Calculated properties

We ran DFT-r2SCAN on Al1 Na1 Pr1 Zn7 (#25) (remark: 4f moments left out) and found that its magnetic moment is 0.00 μB per formula unit.

We ran r2SCAN+U+rVV10 on rhodochrosite (MnCO3) (#167) and found that its magnetic moment is 0.00 μB per formula unit.

We ran DFT-r2SCAN on Ni2 Ta1 Zn1 (#225) and found that its magnetic moment is 0.00 μB per formula unit.

When Na2 S4 Sb1 Tl1 (#114) is calculated with r2SCAN+rVV10, the magnetic moment is 0.00 μB per formula unit.

We ran DFT-r2SCAN on B6 Ni12 Sr1 (#166) and found that its magnetic moment is 0.00 μB per formula unit.

When SrNiBN (P4/nmm) is calculated with DFT-r2SCAN, the magnetic moment is 0.00 μB per formula unit.

We ran DFT-PBEsol on CaCu2Al2 (I4/mmm) and found that its magnetic moment is 0.00 μB per formula unit.

When F6 Hf1 Na1 Rb1 (#33) is calculated with DFT-r2SCAN, the magnetic moment is 0.00 μB per formula unit.

When Ba2 Ge1 O6 Re1 (#164) is calculated with rSCAN (remark: another spin order may be lower), the magnetic moment is 3.0 μB per formula unit.

We ran DFT-r2SCAN on O8 Si1 Zr3 (#121) and found that its magnetic moment is 0.00 μB per formula unit.

When O6 V2 W1 (#136) is calculated with r2SCAN+U, the magnetic moment is 0.00 μB per formula unit.

We ran r2SCAN+rVV10 on Li2CaNpBr8 (P-1) and found that its magnetic moment is 3.0 μB per formula unit.

We ran DFT-PBE on I1 O4 Pr1 Sb2 (#123) (remark: 4f moments left out) and found that its magnetic moment is 0.00 μB per formula unit.

When Re1 Se4 Te4 W3 (#156) is calculated with r2SCAN+rVV10 (remark: another spin order may be lower), the magnetic moment is 1.00 μB per formula unit.

When Bi2 Er1 Li3 (#164) is calculated with DFT-HSE06 (remark: another spin order may be lower), the magnetic moment is 3.0 μB per formula unit.

When InNbF8 (C2/c) is calculated with r2SCAN+rVV10, the magnetic moment is 0.00 μB per formula unit.